formula; symmetry; theory; remark; excess enthalpy over a mechanical mixture of P63/mmc Nb2GaC and P63/mmc Nb2GaB [meV atom⁻¹]
Nb12Ga6B5C; P-31m; optB88-vdW; doubtful: it includes the strain energy of another functional's geometry; -8.291